Simulation summary

[r2SCAN0] cubic HfO2 (Fm-3m): computed band gap = 6.5 eV [lab value: HfO2 (monoclinic, P21/c): band gap 5.7 eV]